1. monoclinic Ba₂PdP₂O₈ (C2/m, #12), at 600 K: DFT (r2SCAN) third-order anharmonic force in classically sampled thermal configurations as a percent of the harmonic force 20, percent of heat-carrying phonon scattering due to four-phonon processes 19, percentage contribution of tunneling to thermal conductivity 14
2. LaScTeO6 (P-31c), at 600 K: DFT (r2SCAN) third-order anharmonic force in classically sampled thermal configurations as a percent of the harmonic force 20, percent of heat-carrying phonon scattering due to four-phonon processes 8, percentage contribution of tunneling to thermal conductivity 14
3. double perovskite TaScCa₂O₆, at 300 K: DFT (r2SCAN) third-order anharmonic force in classically sampled thermal configurations as a percent of the harmonic force 15, percent of heat-carrying phonon scattering due to four-phonon processes 9, percentage contribution of tunneling to thermal conductivity 11
4. monoclinic PdZnLa₂O₆ (P2₁/c, #14), at 600 K: DFT (r2SCAN) third-order anharmonic force in classically sampled thermal configurations as a percent of the harmonic force 23, percent of heat-carrying phonon scattering due to four-phonon processes 11, percentage contribution of tunneling to thermal conductivity 27